DFT results

Within r2SCAN+rVV10, monolayer SnO supported on ZrSiTe is found to have an unrelaxed W_sep of 0.397 J m-2, a height of the monolayer above the substrate surface of 2.807 Å, a contact work function of 4.858 eV and a shift of the vacuum level caused by the 2D overlayer of -0.598 eV.